monoclinic CLi₂MnO₇Si (P2₁/m) | DFT-HSE06 | theoretical band gap 3.5 eV
triclinic C₁₁H₇Co₂N₃O₇ (P1̄) | r2SCAN+rVV10 | second-order elastic constant C44 23.0 GPa | second-order elastic constant C55 21.8 GPa | second-order elastic constant C66 15.8 GPa | second-order elastic constant C14 8.5 GPa | second-order elastic constant C15 -2.7 GPa | second-order elastic constant C16 -12.2 GPa
orthorhombic As₃Sb (Pmmn) | DFT-r2SCAN | lightness (L*) 82 | a* 1 | color parameter b* -3 | CIELAB chroma C* 3
Ga3AlSb4 (P-43m), electrons | HSE06 + spin-orbit coupling | (S²σ/τ)_max at T = 300 K 12 ×10¹⁰ W/(m K² s) | (S²σ/τ)_max at T = 600 K 43 ×10¹⁰ W/(m K² s) | (S²σ/τ)_max at T = 900 K 86 ×10¹⁰ W/(m K² s)
triclinic Sm(NO₃)₃·6H₂O (P1̄) | r2SCAN+rVV10 | ratio of bulk modulus to shear modulus 3.19 | speed of longitudinal sound waves 3.51 km/s | S-wave velocity VS 1.65 km/s | average sound velocity 1.86 km/s | characteristic Debye temperature Θ 262 K | minimum phonon thermal conductivity 0.85 W/(m·K)
BaPtSn2Si (I4mm) | DFT-r2SCAN | abs. cross section per particle volume (small sphere in water, 400–700 nm) 13 μm²/μm³ | abs. cross section per particle volume (small sphere in water, 700–1350 nm) 6.1 μm²/μm³
orthorhombic NiPtY₂ (Amm2) | DFT-r2SCAN | electronic DOS at the Fermi energy 0.73 per eV per atom
trigonal Au₈BiCa₃ (P3m1) | DFT-r2SCAN | first-neighbor distance r(Au–Au) 2.76 Å | Ca–Au nearest-neighbor distance 3.16 Å | Au–Bi nearest-neighbor distance 3.27 Å
R-3m YOF(0001) on I41/amd YPO4(110) | r2SCAN+rVV10 with HSE06 band edges | valence band offset of YOF with respect to YPO₄ 0.62 eV | conduction band offset of YOF with respect to YPO₄ -0.59 eV
hexagonal BSi₃V₅ (P6₃/mcm) | DFT-r2SCAN | V-3d N(EF) per eV per V atom 0.93 | Si-3p N(EF) per eV per Si atom 0.058 | B-2p N(EF) per eV per B atom 0.068
rhombohedral Bi₃S₄ (R3̄m), (0001)-plane biaxial strain: +1.6% | HSE06+D3(BJ) | electronic DOS in a window of about ±0.2 eV centered on the Fermi energy 0.296 states/eV per atom | elastic strain energy 4.231 meV/atom | average in-plane normal stress (+ tensile, − compressive) 1.600 GPa
TaPd9In2 (P4/mmm) | DFT-r2SCAN | interband contribution to ε2 at 3 eV 15 | interband contribution to ε2 at 5 eV 6.2